First-principles data

In$_2$PTe in P4/mmm
functional: HSE06
calculated electronic band gap: 0.00 eV

SrNiCuSi$_2$ in I-4m2
functional: r²SCAN
450 nm reflectance: 40 %
550 nm reflectance: 34 %
633 nm reflectance: 39 %
650 nm reflectance: 41 %